## double perovskite InO6OsSr2
r2SCAN results
unit cell volume: 262.8 Å³
number of formula units Z: 2

## GaIn2N4Sc [I-4m2, tetragonal]
r2SCAN results
unit cell volume: 186.5 Å³
number of formula units Z: 2

## TiGaAl [I41md]
PBEsol results
unit cell volume (24 atoms): 366.2 Å³

## O30Ti7W6 [P3, trigonal]
r2SCAN results
unit cell volume (43 atoms): 529.8 Å³

## FeMnPt2 [Pmmm, orthorhombic]
PW91 results
unit cell volume (Z = 1): 57.63 Å³

## hexagonal Laves phase CaMg2
r2SCAN results
unit cell volume (12 atoms): 338.2 Å³

## CaCuNiTe3 [P3, trigonal]
r2SCAN results
unit cell volume (66 atoms): 1697 Å³
volume per atom: 25.71 Å³

## Bi2CoHf3Zr3 [P-62m, hexagonal]
PBEsol results
unit cell volume: 189.3 Å³
number of formula units Z: 1

## Cl4I2K2Se [I4/mmm, tetragonal]
LDA results
unit cell volume: 508.3 Å³
number of atoms in the cell: 18

## Hf4N5Ru [I4/mmm, tetragonal]
PET-MAD-S 1.6 (machine-learned potential) results
unit cell volume: 227.2 Å³
number of formula units Z: 2

## Ag2MgZnAs2 [P-4m2]
r2SCAN results
unit cell volume: 120.4 Å³
number of formula units Z: 1
volume per atom: 20.07 Å³

## ordered In0.2Ga0.4Al0.4P [C2221, orthorhombic]
GFN1-xTB (tight binding) results
unit cell volume: 902.3 Å³
number of atoms in the cell: 40

## CaF6LiY [P3, trigonal]
PET-MAD-S 1.6 (machine-learned potential) results
unit cell volume (9 atoms): 102.3 Å³

## K2MgSnTe4 [I-42m]
HSE06 results
unit cell volume: 560.2 Å³
number of formula units Z: 2

## AgF7Ru [P21, monoclinic]
r2SCAN+rVV10 results
unit cell volume: 248.2 Å³
number of atoms in the cell: 18
volume per atom: 13.79 Å³

## PbLa2Sb2Te3 [P4/nmm]
r2SCAN+rVV10 results
unit cell volume (32 atoms): 1014 Å³

## PdSb2Sr2 [C2/m, monoclinic]
r2SCAN+rVV10 results
unit cell volume (20 atoms): 585.4 Å³
volume per atom: 29.27 Å³

## In2Na [P63/mmc, hexagonal]
r2SCAN results
unit cell volume (6 atoms): 158.8 Å³

## AlB2-type ErSi2
HSE06 results
remark: not the ground state; doubtful
unit cell volume: 55.67 Å³
number of formula units Z: 1

## BaO6PbTi2 [P4/mmm, tetragonal]
WC results
unit cell volume (10 atoms): 123.9 Å³

## Fe2MnN4Si [Pmn21, orthorhombic]
r2SCAN results
unit cell volume: 175.7 Å³
number of atoms in the cell: 16

## Ag2CdP2S6 [C2/c, monoclinic]
MACE-MPA-0+D3(BJ) (machine-learned potential) results
unit cell volume: 937.3 Å³
number of formula units Z: 4

## FePd3 [P4/mmm, tetragonal]
r2SCAN results
remark: not the ground state
unit cell volume (4 atoms): 57.50 Å³

## CCr2La2Si2 [I4/mmm, tetragonal]
HSE06 results
unit cell volume: 259.9 Å³
number of formula units Z: 2